Computed values

At the r2SCAN+rVV10 level, KMgPu₂Cl₈ [P2/m, no. 10] shows a size of the spin moment per plutonium atom with spin-orbit interaction included of 4.94 μB and a total spin moment (SOC included) of 10.72 μB per formula unit.